DFT results

RbNbS2 (space group P63/mmc) | r²SCAN | net spin moment 0.00 μB/atom
Ca2 Mg5 Pd3 (space group P4/mbm) | r²SCAN | net spin moment 0.00 μB/atom
Ta2 Ti1 V6 (space group P-3m1) | PBE | net spin moment 0.00 μB/atom
LiTlC4O4 (space group I-4) | r²SCAN | net spin moment 0.00 μB/atom